| Formula | Space group | Method | Remark | Total spin moment per formula unit [μB] |
|---|---|---|---|---|
| tetragonal Ga₂VF₄ | I4/mmm | DFT-PBEsol | another spin order may be lower | 2.02 |
| hexagonal AlNi₆P₂ | P6̄2m | DFT (r2SCAN) | - | 0.00 |
| orthorhombic SnTi₂O₅ | Pmmn | hybrid DFT (HSE06) | - | 0.00 |
| cubic Mn₄NiCo₃ | Im3̄m | DFT (r2SCAN) | - | 17.14 |